[DFT-HSE06] Al3Ga2PdZn3 (P-62m): cell volume V (9 atoms) = 145.7 Å³
[DFT-r2SCAN] wurtzite GaAs (P63mc): unit cell volume = 91.00 Å³, number of atoms in the cell = 4, volume per atom = 22.75 Å³
[DFT-r2SCAN] Ti2C (Fd-3m): unit cell volume (Z = 16) = 640.8 Å³
[DFT-r2SCAN] In2OTe2 (I41md): volume of the unit cell = 798.5 Å³, number of formula units Z = 4, volume per atom = 39.92 Å³
[DFT-r2SCAN] Pd2Ni2Pt4Mg (Imm2) (remark: doubtful): cell volume V (Z = 2) = 258.1 Å³
[r²SCAN+U] Cu2NiO3 (P-1): unit cell volume = 116.5 Å³, number of formula units Z = 2
[PBE+D3] ordered In0.5Ga0.5As (Pmc21): conventional cell volume (8 atoms) = 210.2 Å³
[SG4] SnHg2GeP4 (I-4): cell volume (16 atoms) = 374.6 Å³, volume per atom = 23.41 Å³
[r²SCAN+rVV10] ZrS2 (R-3m): conventional cell volume (hexagonal axes) = 210.8 Å³, number of atoms in the cell = 9, volume per atom = 23.43 Å³
[DFT-HSE06] CoPdSb4 (P21/c): unit cell volume = 254.7 Å³, number of atoms in the cell = 12
[DFT-r2SCAN] Ga-1212 (GaCu2PrSr2O7): volume of the conventional unit cell (Z = 4) = 696.3 Å³
[DFT-r2SCAN] CaTi2SnO6 (Amm2): volume of the conventional unit cell = 256.6 Å³, number of atoms in the cell = 20, volume per atom = 12.83 Å³
[r²SCAN+rVV10] Hg5Te4Se (R3m): unit-cell volume (hexagonal axes, 30 atoms) = 1007 Å³, volume per atom = 33.56 Å³
[DFT-r2SCAN] HfMgLi2O4 (P2/c): unit cell volume (16 atoms) = 158.1 Å³
[DFT (LDA)] Co4GeSi3 (Pm): unit-cell volume = 90.90 Å³, number of formula units Z = 1
[MACE-MPA-0+D3(BJ) (machine-learned potential)] beta-Ga2O3 (C2/m): volume of the conventional unit cell (20 atoms) = 214.4 Å³
[r²SCAN+rVV10] RuVTe3 (P21/m): cell volume (10 atoms) = 253.8 Å³
[PBE+D3(BJ)] HfSSe (P3m1): unit cell volume = 68.59 Å³, number of atoms in the cell = 3
[optB88-vdW] Al5Er3O12 (Ia-3d): volume of the unit cell (Z = 8) = 1731 Å³
[SevenNet-0 (machine-learned potential)] PtReSb (F-43m): volume of the unit cell = 234.3 Å³, number of atoms in the cell = 12, volume per atom = 19.52 Å³
[DFT-PBEsol] TaBaNO2 (P4mm): unit-cell volume = 69.39 Å³, number of atoms in the cell = 5
[DFT-r2SCAN] AgBiSeS (P3m1): unit-cell volume = 313.5 Å³, number of formula units Z = 3, volume per atom = 26.13 Å³
[DFT-r2SCAN] SnHf2GeO8 (I-4m2): unit cell volume (24 atoms) = 293.6 Å³
[rVV10] Ta2W2S3Te3Se2 (P3m1): unit-cell volume (12 atoms) = 274.4 Å³
[MACE-MPA-0 (machine-learned potential)] IrRu5 (R32): volume of the conventional unit cell (hexagonal axes) = 251.4 Å³, number of atoms in the cell = 18
[r²SCAN+rVV10] Rb4YbI6 (R-3c): unit-cell volume (hexagonal axes, 66 atoms) = 2942 Å³
[PET-OMAD-S (machine-learned potential)] Ru2ScZr2Mg (P4/mmm): cell volume V (6 atoms) = 109.5 Å³
[DFT-r2SCAN] Al3PtY3Ge2 (P-62m): cell volume = 177.9 Å³, number of atoms in the cell = 9
[DFT-r2SCAN] AlCu2Ni (I-4m2): volume of the conventional unit cell (8 atoms) = 93.11 Å³
[DFT-r2SCAN] TiCrCuSe4 (Imma): unit cell volume = 573.7 Å³, number of formula units Z = 4
[r²SCAN+U] MoYO3 (R-3): volume of the unit cell (hexagonal axes) = 399.9 Å³, number of formula units Z = 6
[PET-OMat-S (machine-learned potential)] Co5Ga6 (Immm): unit cell volume = 280.5 Å³, number of atoms in the cell = 22